Calculated properties

| Compound | Space group | Method | Result |
|---|---|---|---|
| tetragonal Nb2Co2GaBi intermetallic | #122 | r²SCAN+rVV10 | cell volume 402.7 Å³; number of formula units Z 4; volume per atom 16.78 Å³ |
| hexagonal Hf2BTe | #194 | r2SCAN | unit cell volume (Z = 2) 149.6 Å³; volume per atom 18.70 Å³ |
| AgAl2S4 | P-42m | MACE-MPA-0 (machine-learned potential) | conventional cell volume (7 atoms) 159.9 Å³ |
| triclinic manganese iron vanadium fluoride (Mn3FeV2F12) | #2 | r²SCAN+U | unit-cell volume (Z = 2) 455.0 Å³ |
| tetragonal (PCl4)(ICl2) | #113 | r²SCAN+rVV10 | unit cell volume 480.5 Å³; number of atoms in the cell 16 |
| orthorhombic CuGaSSe | #24 | PBEsol | unit-cell volume (16 atoms) 316.9 Å³; volume per atom 19.80 Å³ |
| Ti2Sb2O7 | P21 | r²SCAN+U | unit cell volume 574.6 Å³; number of formula units Z 4 |
| monoclinic TaTi2Mo3Al2 intermetallic | #5 | HSE06 | cell volume (16 atoms) 251.9 Å³; volume per atom 15.74 Å³ |
| orthorhombic potassium yttrium copper sulfide (KY2CuS4) | #63 | r2SCAN | unit cell volume (32 atoms) 727.7 Å³ |
| monoclinic gallium tin selenide (Ga4SnSe7) | #7 | PBE | unit cell volume 677.0 Å³; number of atoms in the cell 24 |
| PbMnSi2O6 | C2 | r²SCAN+U | unit-cell volume 537.2 Å³; number of formula units Z 4; volume per atom 13.43 Å³ |
| cubic Mo3Au intermetallic | #223 | HSE06 | unit cell volume (Z = 2) 124.9 Å³ |
| orthorhombic scandium indium selenide (ScInSe3) | #70 | r2SCAN | conventional cell volume (80 atoms) 2048 Å³ |
| La2PtAlSi2 | Imm2 | PBE | unit cell volume 273.1 Å³; number of atoms in the cell 12 |
| orthorhombic Mo2PtAg intermetallic | #25 | r2SCAN | volume of the unit cell (4 atoms) 62.21 Å³ |
| monoclinic potassium yttrium selenide (KYSe2) | #12 | vdW-DF2 | volume of the conventional unit cell (8 atoms) 250.2 Å³ |
| orthorhombic indium(I) iodide (InI) | #63 | r2SCAN | unit-cell volume 302.9 Å³; number of formula units Z 4 |
| rhombohedral Tm2PtZn3 intermetallic | #166 | r2SCAN | unit cell volume (hexagonal axes, 18 atoms) 322.2 Å³ |
| monoclinic InGa2BAs2P2 | #8 | PBEsol | conventional cell volume 322.6 Å³; number of atoms in the cell 16 |
| Cs2MgBrCl3 | Immm | HSE06 | volume of the conventional unit cell (14 atoms) 472.2 Å³ |
| Ba2ZrTiO6 | Fm-3m | r²SCAN+rVV10 | unit cell volume (40 atoms) 546.2 Å³ |
| tetragonal KAl(CN2)2 | #122 | r2SCAN | cell volume 501.1 Å³; number of atoms in the cell 32 |
| rhombohedral Rb2Sr(TeO3)2 | #148 | PBEsol | conventional cell volume (hexagonal axes) 665.3 Å³; number of atoms in the cell 33; volume per atom 20.16 Å³ |
| tetragonal LiCu2PSe4 | #121 | PET-MAD-S 1.6+D3(BJ) (machine-learned potential) | unit-cell volume (Z = 2) 333.5 Å³ |